Compound; Space group; Case; Functional; Remark; Result
Ag2CuAsO4; P1; -; r2SCAN meta-GGA; signs depend on the cell's orientation; "Pockels coefficient r23 -4.56 pm/V; Pockels coefficient r61 -4.00 pm/V; Pockels coefficient r63 -3.60 pm/V; Pockels coefficient r33 -3.35 pm/V; Pockels coefficient r52 -3.34 pm/V; Pockels coefficient r21 2.55 pm/V"
monoclinic Zn2MoO4(TeO3); P21, monoclinic; Mo antisite on the Te site (MoTe), Δμ at the growth limit of lowest defect ΔH_f; r2SCAN with HSE06 band edges; -; defect formation energy at mid-gap 1.82 eV
Ti5Pd4In; Pmmm; -; r2SCAN meta-GGA; -; "Ti 3d PDOS per atom integrated over occupied states 2.8; DOS-weighted average of E − E_F over occupied Ti 3d states -1.70 eV; Pd 4d PDOS per atom integrated over occupied states 9.2; DOS-weighted average of E − E_F over occupied Pd 4d states -3.75 eV; In 5s PDOS per atom integrated over occupied states 1.1; DOS-weighted average of E − E_F over occupied In 5s states -6.48 eV"
orthorhombic ordered Na0.5Li1.5Ge; Pnma, orthorhombic; -; r2SCAN meta-GGA; -; "real part of the relative permittivity at 633 nm 4.4; optical dielectric constant (imaginary part, 633 nm) 5.1"
NbRh on top of O-terminated diamond(001); -; -; r2SCAN with HSE06 band edges; this method failed its lab check; "n-type barrier height 3.18 eV; p-type barrier height 2.12 eV"
ordered Hf0.5Zr0.5O2; P-4m2, tetragonal; -; r2SCAN meta-GGA; -; "percent expansion of the a axis for 1% volume expansion 0.24; Δc/c (%) per 1% ΔV/V 0.52"
HfGe2; P6222; -; r2SCAN meta-GGA; -; "density 10.19 g/cc; E_hull (compound itself excluded from the hull) 64 meV/atom; cohesive energy per atom 5.12 eV/atom; electronic DOS g(E_F) 0.33 per eV per atom"
monoclinic Y6InP2Se3; C2/m, monoclinic; -; r2SCAN meta-GGA; -; "unscreened Drude plasma frequency ħω_p 3.01 eV; lowest unscreened intraband plasma energy over electric-field directions 2.70 eV; position of the lowest plasmon resonance 15.96 eV; absorptance averaged over the solar spectrum in the opaque limit 60 %; daylight transmittance of a 10 nm film 55 %; hyperbolic window width 0.00 eV"
trigonal LaCu2P2; P-3m1, trigonal; -; DFT (PBEsol); -; "lowest zone-center optical phonon frequency (negative if imaginary) 87.86 cm⁻¹; e-ph resistivity at 300 K (I ∥ ab) 21.06 μΩ cm; e-ph resistivity at 300 K (I ∥ c) 22.16 μΩ cm; EPC constant λ 0.350; electronic mean free path ℓ at 300 K 6.990 nm"
Sr5Fe3W2O15; I4/m; -; r2SCAN+U; -; density 6.50 g/cc
InSBr; P3m1; -; r2SCAN+rVV10; -; valence-band separation E_v1 − E_v2 0.05 eV
monoclinic ScRe2O6(100); P21/c, monoclinic; terminated by O over Sc; r2SCAN meta-GGA; -; work function Φ 5.54 eV
tetragonal YRu4Sn6; I-42m, tetragonal; -; r2SCAN meta-GGA; -; "plasma frequency 1.5 eV; Fermi velocity v_F (rms) 0.17 ×10⁶ m/s; density of states at the Fermi level for both spins 0.65 per eV per atom; electron–phonon coupling constant λ 0.47; λ_tr 0.49; λ_tr-weighted median phonon energy 13 meV"
rhombohedral Mn3GeO6; R3, rhombohedral; -; r2SCAN+U; -; "mean atoms-in-molecules (AIM) charge on Mn 1.71 e; mean atoms-in-molecules (AIM) charge on Ge 2.51 e; mean atoms-in-molecules (AIM) charge on O -1.27 e"
tetragonal Mg4Pd5In; P4/mmm, tetragonal; -; r2SCAN meta-GGA; -; "shear modulus G 23.2 GPa; Young's modulus 65.0 GPa; Poisson's ratio 0.40; density 7.69 g/cc; inverse volume compressibility 108 GPa; A_U 32"
monoclinic CaSnI4; C2/m, monoclinic; at T = 300 K; r2SCAN+rVV10; -; "50% thermal conductivity accumulation frequency at 100 nm grain size 34 cm⁻¹; 90% thermal conductivity accumulation frequency at 100 nm grain size 92 cm⁻¹"